Simulation summary

β-BaHfP₂O₈; DFT (r2SCAN); electron effective mass 0.73 mₑ
amorphous Al59Ge41 oxide; r2SCAN+rVV10 (remark: a learned potential made the glass); mass density 3.77 g/cm³
triclinic Fe₇O₂F₁₄ in P-1, triclinic; r2SCAN+U; nearest-neighbour bond length d(Fe–O) 1.87 Å; nearest-neighbour bond length d(Fe–F) 1.89 Å
rhombohedral ordered Cs₀.₂Rb₀.₈I in R-3m, rhombohedral; r2SCAN+rVV10; B/G ratio 2.19; longitudinal wave speed cL 2.32 km s⁻¹; transverse speed of sound 1.24 km s⁻¹; average elastic wave velocity vm 1.38 km s⁻¹; Debye temperature 112 K; κL,min 0.20 W/mK
full-Heusler MnCo₂Si, +3% biaxial strain in the (110) plane; DFT (PBEsol); N(E) within ~0.2 eV of EF 0.318 states/eV per atom; ⟨vF⟩ 4.943 10⁵ m/s; spin polarization P close to the Fermi level 98.09 %; maximum atom-resolved spin moment 2.955 μB; energy relative to the unstrained structure 25.49 meV atom⁻¹; average in-plane stress (σxx + σyy)/2 (tensile > 0) 11.85 GPa [experiment: unstrained MnCo2Si (Heusler, Fm-3m): ordered moment = 3.57 μB (for Mn)]
thoreaulite (Ta₂SnO₆), -2% uniaxial strain along [010]; hybrid DFT (HSE06); maximum first-shell bond length around tantalum 2.144 Å; strain averaged over the two transverse directions 0.706 %
monoclinic KSbF₅ in Cm, monoclinic; DFT (r2SCAN); b-axis hole mass mh,b 6.9 mₑ; hole effective mass along the a axis 7.2 mₑ
orthorhombic Y₂ZrRu₃ in Cmmm, orthorhombic; DFT (r2SCAN); DOS(EF) 0.50 per eV per atom
orthorhombic CaIr₂Ga₃ in Cmcm, orthorhombic; DFT (r2SCAN); bulk modulus K 106 GPa
cubic MnAu₂Ga in Fm-3m, cubic, +1.2% uniaxial strain along [110]; PBEsol+DMFT; maximum long-time d-shell magnetic moment in the paramagnetic phase 3.797 μB; largest instantaneous d-shell magnetic moment 3.891 μB
orthorhombic Mg₂CdS₃ in Fdd2, orthorhombic, substitutional Ni impurity at the Mg site, site 8a at 0 0 0; hybrid DFT (HSE06); (+1/0) charge transition level above the VBM 0.34 eV; (+1/0) charge transition level below the CBM 3.23 eV; (0/-1) charge transition level above the VBM 3.01 eV; (0/-1) charge transition level below the CBM 0.57 eV
ScSi on GaP(001); DFT (r2SCAN); interfacial energy γ -0.73 J/m^2
PdSi3P4 in I-42m; r2SCAN shifted to the HSE06 gap; theoretical absorption onset energy minus bandgap 0.55 eV; photon energy at which the direct absorption coefficient reaches 10 μm⁻¹ 1.80 eV; α_direct at λ = 589 nm 26 per μm; ideal solar conversion efficiency of a 0.5 micron thick PV cell without phonon-assisted absorption 18.8 %
rutile SnO2 in P42/mnm, B on Sn's site; r2SCAN with HSE06 band edges; unpaired electron number in the q = +3 state 0.00; unpaired electron number in the q = +2 state 1; unpaired electron number in the q = 0 state 1; unpaired electron number in the q = -1 state 0.00
monoclinic H₂V₂O₅ in C2/m, monoclinic; r2SCAN+D3(BJ); cell volume per atom 9.1 A^3/atom
Ca4Ag5Au2 in P2/m; DFT (r2SCAN); plasma frequency 4.56 eV; RMS Fermi velocity 7.23 ×10⁵ m/s; product of electrical resistivity ρ and carrier mean free path λ 18.1 ×10⁻¹⁶ Ω m²; lowest plasma frequency ωp 4.27 eV; max. plasma freq. 4.97 eV; ρλ product along the best axis 15.6 ×10⁻¹⁶ Ω m²
triclinic ZnInGaSe₃S in P1, triclinic; r2SCAN and r2SCAN+rVV10 (remark: signs depend on the cell's orientation); lattice contribution to the linear electro-optic coefficient r41 -0.76 pm/V; lattice contribution to the linear electro-optic coefficient r52 -0.74 pm/V; lattice contribution to the linear electro-optic coefficient r63 -0.29 pm/V; lattice contribution to the linear electro-optic coefficient r53 0.22 pm/V; lattice contribution to the linear electro-optic coefficient r11 0.13 pm/V; lattice contribution to the linear electro-optic coefficient r21 -0.02 pm/V
monoclinic CuSO₄ in P2₁/m, monoclinic; r2SCAN+rVV10; heat capacity per unit mass at constant volume and 298 K 0.620 J/g·K
tetragonal LaIrSi₃ in I4mm, tetragonal; DFT (r2SCAN); silicon 3p occupation number per atom 2.6; Si 3p-band center vs. EF (occupied states) -3.98 eV
tetragonal ScNi₁₅Al₄ in P4/mmm, tetragonal; DFT (r2SCAN); main component Vzz of the EFG tensor at Sc 0.16 ×10²¹ V/m²; scandium electric field gradient (EFG) asymmetry parameter 0.00; Sc quadrupolar coupling constant CQ (absolute value) 0.874 MHz; frequency of the uppermost Sc NQR line 0.187 MHz
orthorhombic TaNiVS₄ in Imma, orthorhombic; DFT (r2SCAN); theoretical band-gap energy (incl. SOC) 0.00 eV
rhombohedral Rb₂Ba(SeO₃)₂ in R-3m, rhombohedral; r2SCAN+rVV10; effective hole mass parallel to the ab plane 2.9 mₑ; hole effective mass along the c axis 1.4 mₑ
tetragonal AgZnBSe₃ in I-42d, tetragonal; r2SCAN+rVV10; net spin moment 0.00 μB per atom
rhombohedral Zr₃MnCo₇Ir in R3m, rhombohedral; DFT (r2SCAN); m(Mn) 3.97 μB; m(Ir) 0.39 μB
amorphous C64Si22H14 at 2.324 g/cm³; r2SCAN+rVV10 (remark: a learned potential made the glass; this method failed its lab check; its conductivities tend to be low); κAF(100 K) 0.409 W/mK; κAF(150 K) 0.635 W/mK; κAF(200 K) 0.807 W/mK; κAF(250 K) 0.935 W/mK; κAF(400 K) 1.16 W/mK; κAF(500 K) 1.24 W/mK
quadruple perovskite YCu₃Fe₄O₁₂ in Im-3, cubic; r2SCAN+U; yttrium 4d occupation number per atom 1.1; occupied Y 4d band center relative to the valence band maximum -3.21 eV; copper 3d occupation number per atom 9.1; occupied Cu 3d band center relative to the valence band maximum -2.86 eV; iron 3d occupation number per atom 5.6; occupied Fe 3d band center relative to the valence band maximum -5.59 eV
VN (100)/Ba₂CaWO₆ (001); r2SCAN+rVV10 (remark: this method failed a lab check: work of separation); W_sep 2.09 J/m^2
rutile GeO₂, missing O atom complexed with a substitutional Sb impurity at the Ge site; hybrid DFT (HSE06); M_tot (q = +3) 0 μB; M_tot (q = +1) 0 μB
Sr3ZnPtO6 in R-3c; DFT (r2SCAN); heat capacity per unit mass at constant volume and 298 K 0.368 J/g·K
tetragonal Sc₂Pt₄AlSi₃ in P-4m2, tetragonal; DFT (r2SCAN); electronic density of states N(EF) with SO coupling 0.48 per eV per atom; E_coh with spin-orbit coupling 5.68 eV per atom
cubic LaAg₃Ti₄O₁₂ in Im-3, cubic; DFT (r2SCAN); titanium 3d occupation number per atom 1.9; Ti 3d-band center vs. EF (occupied states) -4.47 eV; oxygen 2p occupation number per atom 4.9; O 2p-band center vs. EF (occupied states) -3.68 eV
GaAs₁₋ₓNₓ (x = 0.073) in F-43m, cubic, substitutionally disordered alloy; hybrid DFT (HSE06); theoretical band-gap energy (incl. SOC) 0.76 eV; theoretical Eg bowing factor 9.29 eV; bowing parameter with spin-orbit coupling 9.23 eV